IrO6RhSr2 in #12 | r²SCAN | principal EFG component Vzz at the Sr site 4.74 ×10²¹ V/m² | Sr quadrupolar asymmetry parameter ηQ 0.53 | magnitude of CQ(Sr) 34.9 MHz | highest ν_NQR(Sr) 5.69 MHz | principal EFG component Vzz at the Rh site -4.87 ×10²¹ V/m² | Rh quadrupolar asymmetry parameter ηQ 0.31
Na3O3SeV in #161 | r²SCAN | principal EFG component Vzz at the Na site -0.95 ×10²¹ V/m² | Na quadrupolar asymmetry parameter ηQ 0.09 | magnitude of CQ(Na) 2.39 MHz | highest ν_NQR(Na) 1.20 MHz | principal EFG component Vzz at the V site 6.54 ×10²¹ V/m² | V quadrupolar asymmetry parameter ηQ 0.00
Bi5Ca2In in #65 | r2SCAN+rVV10 | principal EFG component Vzz at the Ca site -0.48 ×10²¹ V/m² | Ca quadrupolar asymmetry parameter ηQ 0.86 | magnitude of CQ(Ca) 0.469 MHz | highest ν_NQR(Ca) 0.092 MHz | principal EFG component Vzz at the In site -3.62 ×10²¹ V/m² | In quadrupolar asymmetry parameter ηQ 0.21
Ca2CuGa7 in P-4m2 | r²SCAN | principal EFG component Vzz at the Ca site -0.93 ×10²¹ V/m² | Ca quadrupolar asymmetry parameter ηQ 0.98 | magnitude of CQ(Ca) 0.916 MHz | highest ν_NQR(Ca) 0.176 MHz | principal EFG component Vzz at the Cu site -2.24 ×10²¹ V/m² | Cu quadrupolar asymmetry parameter ηQ 0.00
GeSnY2 in #11 | r²SCAN | principal EFG component Vzz at the Sn site -16.8 ×10²¹ V/m² | Sn quadrupolar asymmetry parameter ηQ 0.34 | principal EFG component Vzz at the Ge site -8.15 ×10²¹ V/m² | Ge quadrupolar asymmetry parameter ηQ 0.72 | magnitude of CQ(Ge) 38.6 MHz | highest ν_NQR(Ge) 6.16 MHz
La5SbSe4 in #71 | r2SCAN+rVV10 | principal EFG component Vzz at the Sb site -1.63 ×10²¹ V/m² | Sb quadrupolar asymmetry parameter ηQ 0.72 | magnitude of CQ(Sb) 21.4 MHz | highest ν_NQR(Sb) 5.94 MHz
SrAu3Sn in I4mm | r²SCAN | principal EFG component Vzz at the Sr site -3.42 ×10²¹ V/m² | Sr quadrupolar asymmetry parameter ηQ 0.00 | magnitude of CQ(Sr) 25.2 MHz | highest ν_NQR(Sr) 4.20 MHz
Mg9GaSn2 in P4/mmm | r²SCAN | principal EFG component Vzz at the Ga site -1.19 ×10²¹ V/m² | Ga quadrupolar asymmetry parameter ηQ 0.00 | magnitude of CQ(Ga) 4.93 MHz | highest ν_NQR(Ga) 2.46 MHz
Bi2(SO4)3 in C2/c | r²SCAN | principal EFG component Vzz at the Bi site -14.4 ×10²¹ V/m² | Bi quadrupolar asymmetry parameter ηQ 0.66 | magnitude of CQ(Bi) 147 MHz | highest ν_NQR(Bi) 23.7 MHz
dissakisite Al2CaHLaMgO13Si3 | r²SCAN | principal EFG component Vzz at the H site 3.18 ×10²¹ V/m² | H quadrupolar asymmetry parameter ηQ 0.03 | magnitude of CQ(H) 0.220 MHz | highest ν_NQR(H) 0.167 MHz
BiCsMg4Sb2 in #123 | r2SCAN+rVV10 | principal EFG component Vzz at the Cs site -0.31 ×10²¹ V/m² | Cs quadrupolar asymmetry parameter ηQ 0.00 | magnitude of CQ(Cs) 0.026 MHz | highest ν_NQR(Cs) 0.006 MHz | principal EFG component Vzz at the Mg site -1.78 ×10²¹ V/m² | Mg quadrupolar asymmetry parameter ηQ 0.32
Cl6CrKPb in #149 | r2SCAN+U+rVV10 | principal EFG component Vzz at the Cr site 0.00 ×10²¹ V/m² | principal EFG component Vzz at the Cl site 10.5 ×10²¹ V/m² | Cl quadrupolar asymmetry parameter ηQ 0.76 | magnitude of CQ(Cl) 20.7 MHz | highest ν_NQR(Cl) 11.3 MHz
Ca2IrMnO6 in #12 | r2SCAN+U | principal EFG component Vzz at the Ca site -3.25 ×10²¹ V/m² | Ca quadrupolar asymmetry parameter ηQ 0.63 | magnitude of CQ(Ca) 3.21 MHz | highest ν_NQR(Ca) 0.659 MHz
BaIr5La8 in #12 | r²SCAN | principal EFG component Vzz at the Ba site -3.97 ×10²¹ V/m² | magnitude of CQ(Ba) 22.6 MHz | highest ν_NQR(Ba) 11.5 MHz
CaPt2Zn4 in #136 | r²SCAN | principal EFG component Vzz at the Ca site 1.64 ×10²¹ V/m² | Ca quadrupolar asymmetry parameter ηQ 0.58 | magnitude of CQ(Ca) 1.62 MHz | highest ν_NQR(Ca) 0.334 MHz | principal EFG component Vzz at the Zn site 6.31 ×10²¹ V/m² | Zn quadrupolar asymmetry parameter ηQ 0.24
LaMnNiC2 in I-4m2 | r²SCAN | principal EFG component Vzz at the C site -1.01 ×10²¹ V/m² | C quadrupolar asymmetry parameter ηQ 0.39
Ba4Pd in C2/c | r2SCAN+rVV10 | principal EFG component Vzz at the Pd site 0.93 ×10²¹ V/m² | Pd quadrupolar asymmetry parameter ηQ 0.07 | magnitude of CQ(Pd) 14.9 MHz | highest ν_NQR(Pd) 4.46 MHz
GeK2Te3 in #2 | r2SCAN+rVV10 | principal EFG component Vzz at the Ge site 6.74 ×10²¹ V/m² | Ge quadrupolar asymmetry parameter ηQ 0.81 | magnitude of CQ(Ge) 31.9 MHz | highest ν_NQR(Ge) 5.03 MHz
AgHfVO5 in C2/c | r²SCAN | principal EFG component Vzz at the Ag site -11.0 ×10²¹ V/m² | Ag quadrupolar asymmetry parameter ηQ 0.70 | principal EFG component Vzz at the Hf site -35.9 ×10²¹ V/m² | Hf quadrupolar asymmetry parameter ηQ 0.21 | magnitude of CQ(Hf) 2927 MHz | highest ν_NQR(Hf) 624 MHz
FIn3O4 in #9 | r²SCAN | principal EFG component Vzz at the F site -7.99 ×10²¹ V/m² | F quadrupolar asymmetry parameter ηQ 0.67
LiPo2Sb in #15 | r2SCAN+rVV10 | principal EFG component Vzz at the Li site 0.05 ×10²¹ V/m² | Li quadrupolar asymmetry parameter ηQ 0.02 | magnitude of CQ(Li) 0.047 MHz | highest ν_NQR(Li) 0.024 MHz | principal EFG component Vzz at the Sb site 9.89 ×10²¹ V/m² | Sb quadrupolar asymmetry parameter ηQ 0.41
Hf2Cr4Ge5 in Ibam | r²SCAN | principal EFG component Vzz at the Hf site 7.18 ×10²¹ V/m² | Hf quadrupolar asymmetry parameter ηQ 0.27 | magnitude of CQ(Hf) 585 MHz | highest ν_NQR(Hf) 124 MHz
CaCdF6Mn in #102 | r2SCAN+U | principal EFG component Vzz at the Mn site 2.57 ×10²¹ V/m² | Mn quadrupolar asymmetry parameter ηQ 0.24 | magnitude of CQ(Mn) 20.5 MHz | highest ν_NQR(Mn) 6.07 MHz
AgKPuS3 in #63 | r2SCAN+rVV10 | principal EFG component Vzz at the K site 0.48 ×10²¹ V/m² | K quadrupolar asymmetry parameter ηQ 0.00 | magnitude of CQ(K) 0.699 MHz | highest ν_NQR(K) 0.349 MHz | principal EFG component Vzz at the Ag site -4.88 ×10²¹ V/m² | Ag quadrupolar asymmetry parameter ηQ 0.02
B2C2Gd in #127 | r²SCAN | principal EFG component Vzz at the Gd site 1.05 ×10²¹ V/m² | Gd quadrupolar asymmetry parameter ηQ 0.00 | magnitude of CQ(Gd) 32.3 MHz | highest ν_NQR(Gd) 16.1 MHz | principal EFG component Vzz at the B site 1.51 ×10²¹ V/m² | B quadrupolar asymmetry parameter ηQ 0.24
Sr2Pd3AuAs4 in P-4m2 | r²SCAN | principal EFG component Vzz at the Sr site -0.32 ×10²¹ V/m² | Sr quadrupolar asymmetry parameter ηQ 0.18 | magnitude of CQ(Sr) 2.37 MHz | highest ν_NQR(Sr) 0.394 MHz
Ba4SrAu2O8 in I4/mmm | r²SCAN | principal EFG component Vzz at the Ba site 15.2 ×10²¹ V/m² | Ba quadrupolar asymmetry parameter ηQ 0.48 | magnitude of CQ(Ba) 87.0 MHz | highest ν_NQR(Ba) 45.1 MHz | principal EFG component Vzz at the Sr site -1.93 ×10²¹ V/m² | Sr quadrupolar asymmetry parameter ηQ 0.00
Nb4Rh in #166 | r²SCAN | principal EFG component Vzz at the Rh site 2.90 ×10²¹ V/m² | Rh quadrupolar asymmetry parameter ηQ 0.00
Sr2BiPdO6 in P21/c | r²SCAN | principal EFG component Vzz at the Sr site -4.70 ×10²¹ V/m² | Sr quadrupolar asymmetry parameter ηQ 0.59 | magnitude of CQ(Sr) 34.7 MHz | highest ν_NQR(Sr) 5.62 MHz | principal EFG component Vzz at the Bi site -2.96 ×10²¹ V/m² | Bi quadrupolar asymmetry parameter ηQ 0.67
NbRhZn in #189 | r²SCAN | principal EFG component Vzz at the Nb site -3.85 ×10²¹ V/m² | Nb quadrupolar asymmetry parameter ηQ 0.46 | magnitude of CQ(Nb) 29.8 MHz | highest ν_NQR(Nb) 4.87 MHz | principal EFG component Vzz at the Zn site 3.27 ×10²¹ V/m² | Zn quadrupolar asymmetry parameter ηQ 0.31
AgBr5Na4 in #166 | r2SCAN+rVV10 | principal EFG component Vzz at the Ag site 0.76 ×10²¹ V/m² | Ag quadrupolar asymmetry parameter ηQ 0.00
MgV4O10 in P-1 | r2SCAN+U | principal EFG component Vzz at the Mg site 1.16 ×10²¹ V/m² | Mg quadrupolar asymmetry parameter ηQ 0.98 | magnitude of CQ(Mg) 5.58 MHz | highest ν_NQR(Mg) 1.48 MHz